Simulation summary

At the r2SCAN level, Mn₃Nb₂Ge in P6₃/mmc, no. 194 shows a net magnetic moment of 0.00 μB/formula unit.
According to BEEF-vdW, Cu₃Cr in Pm3̄m, no. 221 (remark: not the ground state) has a net moment of 4.35 μB/formula unit.
According to r2SCAN, Rb3TlO3 in C2/m has a total magnetic moment of 0.00 μB per formula unit.
At the PBE level, DyPt4In in F-43m (remark: 4f moments left out) shows a total spin moment of 0.00 μB per formula unit.
At the r2SCAN level, CrMoC2 in P4/mmm (remark: another spin order may be lower) shows a total spin moment per formula unit of 2.02 μB.
At the HSE06 level, Fe₂Ca₃Si₃O₁₂ garnet (remark: in its own antiferromagnetic order) shows a net magnetisation per formula unit of 0.00 μ_B.
At the r2SCAN level, Fe4Pt3Pd2 in C2/m shows a net magnetisation per formula unit of 14.44 μ_B.
According to r2SCAN, WBa₂PN₅ in P1̄, no. 2 has a net moment of 0.00 μB/formula unit.